CrI2Br [C2/m] by r2SCAN+U+rVV10 → μ_0M_s 0.27 T
BiTeY [P4/nmm] by r2SCAN+rVV10 → shear modulus 36 GPa, Young's modulus E 91 GPa
WC-type molybdenum phosphide (10-10)/cubic barium telluride (100) interface by r2SCAN+rVV10 with HSE06 band edges (remark: this method failed a lab check: a barrier's change between two metals on one substrate) → n-type SBH 1.17 eV, p-type SBH 0.877 eV
C20H11ClN2O3 [P-1] by r2SCAN+rVV10 shifted to the HSE06 gap → computed energy difference ΔE (absorption onset minus band gap) 0.08 eV, direct optical absorption onset E_onset at 10 μm⁻¹ 3.43 eV, direct-transition absorption coefficient α(589 nm) 0.45 per μm, theoretical maximum power conversion efficiency of a 0.5 μm thick solar cell from direct absorption 21.2 %
Ba3F12Y2 [P4/mbm] by r²SCAN → energy above hull (E_hull) 30 meV/atom, cohesive energy 5.80 eV atom⁻¹, crystal density 5.09 g/cm³
FeNbO6PbSr [F-43m] by PBEsol (remark: not the ground state; doubtful: two programs disagree under PBEsol) → spin polarisation near the Fermi level -2.73 %, largest local spin magnetic moment μ_spin 3.712 μ_B, formation energy referenced to the Fm-3m phases of Sr2FeNbO6 and Pb2FeNbO6 -0.107 meV/atom
MgPdPt14 [P4/mmm] by r²SCAN → computed band gap E_g 0.0 eV
Ga2AsP [Pmc21] by PET-OMAD-S+D3(BJ) (machine-learned potential) → bulk modulus 78 GPa
Mg2SSe2Zn [Cmc2_1] by r²SCAN → 3d orbital population per Zn atom (occupied states) 10, DOS-weighted average of E − E_VBM over occupied Zn 3d states -5.77 eV, 4p orbital population per Se atom (occupied states) 5.4, DOS-weighted average of E − E_VBM over occupied Se 4p states -1.54 eV, 3p orbital population per S atom (occupied states) 5.3, DOS-weighted average of E − E_VBM over occupied S 3p states -2.11 eV
AcAlCu2 [R-3m] by r²SCAN → PDOS(E_F) of actinium 6d orbitals per eV per atom of Ac 1.21, PDOS(E_F) of actinium 5f orbitals per eV per atom of Ac 0.10, PDOS(E_F) of copper 3d orbitals per eV per atom of Cu 0.095, PDOS(E_F) of aluminum 3p orbitals per eV per atom of Al 0.55
RaZrO3 [Pm-3m] by r²SCAN → computed smallest direct band-gap energy E_g,dir 3.86 eV
LaAs2 (lanthanum diarsenide) [I4_1/amd] by r²SCAN → imaginary dielectric function ε_2 (interband only) at 0.5 eV 47, imaginary dielectric function ε_2 (interband only) at 0.75 eV 23, imaginary dielectric function ε_2 (interband only) at 1 eV 19, imaginary dielectric function ε_2 (interband only) at 1.25 eV 19, imaginary dielectric function ε_2 (interband only) at 1.5 eV 13, imaginary dielectric function ε_2 (interband only) at 2 eV 10
Ti3MoCu2 [P4/mmm] by AM05 → DOS near E_F (about ±0.4 eV) 1.126 states/eV per atom
BiScO3 [R3c] by r²SCAN → F_vib including zero-point energy at 50 K 56 meV/atom, F_vib including zero-point energy at 100 K 53 meV/atom, F_vib including zero-point energy at 200 K 42 meV/atom, F_vib including zero-point energy at 298 K 22 meV/atom, F_vib including zero-point energy at 600 K -78 meV/atom, F_vib including zero-point energy at 1000 K -267 meV/atom
Heusler Co2FeSi(111) on hexagonal molybdenum ditelluride (0001) by r2SCAN+rVV10 → d_min (film–substrate) 2.33 angstrom, interfacial dipole shift 0.00 eV
As3Ba6Br2Cl [P-3m1] by r2SCAN+rVV10 → d_NN(Ba–As) 3.23 angstrom, d_NN(Ba–Cl) 3.38 angstrom, d_NN(Ba–Br) 3.50 angstrom
Al2Cu3La [P6/mmm] by PET-MAD-S 1.6 (machine-learned potential) → G_Hill 45.80 GPa, isotropic Young's modulus in the Voigt–Reuss–Hill (VRH) scheme 118.5 GPa, single-crystal elastic constant C11 134.8 GPa, single-crystal elastic constant C12 63.63 GPa, single-crystal elastic constant C13 75.02 GPa, single-crystal elastic constant C33 172.0 GPa
InS [R3m] by r2SCAN and r2SCAN+rVV10 → electronic contribution to the dielectric constant 6.25, ε_ionic 2.52, index of refraction (n) 2.50, linear birefringence 0.124, sub-gap reflectivity R 0.184, electronic polarizability 8.00 Å³ per formula unit
C6H11NO2 [P2_1/c] by r2SCAN+rVV10 → 2p orbital population per N atom (occupied states) 3.8, DOS-weighted average of E − E_VBM over occupied N 2p states -5.06 eV
Sr2LuBiO6 [P21/c] by r²SCAN → effective mass of electrons along the crystallographic b axis 0.50 m₀, electron effective mass at 3° from the normal to the ab plane 0.57 m₀, electron effective mass m_e* at 3° from a 0.59 m₀
IrLaPSi [P4/nmm], 193Ir nuclear gamma resonance (NGR) spectrum by r²SCAN → iridium isomer shift referenced to metallic iridium -0.11 mm/s
non-crystalline Al2O3-GeO2-TiO2-SiO2 (36.7 mol% TiO2, 18.3 mol% Al2O3 and 8.3 mol% SiO2, balance GeO2) by r2SCAN with HSE06's shift (remark: a learned potential made the glass) → computed E_g (Tauc) 4.417 eV, refractive index at 633 nm 1.880
Fe3Ru3V2 [R3m] by r2SCAN + spin-orbit coupling → magnetocrystalline anisotropy K -0.13 MJ/m³, E_MCA -0.021 meV per magnetic atom, net spin magnetization 1.08 T
vacancy-ordered double perovskite rubidium hexaiodotellurate(101) surface [P4/mnc], terminated by I over RbI, from the bulk band edges by HSE06 → conduction band minimum below the vacuum level 4.1 eV
NbPt [Amm2] by PBEsol → minimum optical phonon frequency ω_min at the Γ point (imaginary modes negative) 78.36 cm⁻¹
CaY2ScAs4 [P2/m] by r²SCAN → V_zz at the Ca nucleus -0.05 ×10²¹ V/m², η of the EFG at Ca 0.37, Ca quadrupolar coupling magnitude 0.051 MHz, maximum calcium nuclear quadrupole resonance (NQR) frequency 0.011 MHz, V_zz at the Sc nucleus -0.29 ×10²¹ V/m², η of the EFG at Sc 0.03
TmMoO4F [C2/m], Nb on Mo's site by r2SCAN with HSE06 band edges (remark: further charges may be stable) → ZPL of the conduction-band-to-defect transition (initial charge state 0) 3.62 eV, relaxation energy for electron capture in charge state 0 0.99 eV, ⟨ħω⟩ (e⁻ capture, initial q = 0) 63 meV, lower bound on the Huang–Rhys factor S for electron capture in charge state 0 15.7, PL band maximum ħω_max for radiative capture of a CBM electron in charge state 0 2.63 eV
BrCl5Rb2Ti [I4mm], +0.75% uniaxial strain along [110] by PET-OMat-S (machine-learned potential) → average volume per atom 31 Å^3/atom
C2TiZr2 [Immm] by SevenNet-0 (machine-learned potential) → formation energy -0.7 eV atom⁻¹
LaPd2Ag3 [P6/mmm] by r²SCAN → PDOS(E_F) of lanthanum 5d orbitals per eV per atom of La 0.64, PDOS(E_F) of lanthanum 4f orbitals per eV per atom of La 0.048, PDOS(E_F) of palladium 4d orbitals per eV per atom of Pd 0.095, PDOS(E_F) of silver 4d orbitals per eV per atom of Ag 0.042
AgBr6MoRb2 [R-3m] by r2SCAN+U+rVV10 → 4p orbital population per Br atom (occupied states) 5.5, DOS-weighted average of E − E_VBM over occupied Br 4p states -2.09 eV
Br2FeI2Li [C2] by MACE-MPA-0 (machine-learned potential) (remark: doubtful: it relaxed to a cell whose proportions differ from the given one's by over 8%) → Θ_D (elastic) 102.8 K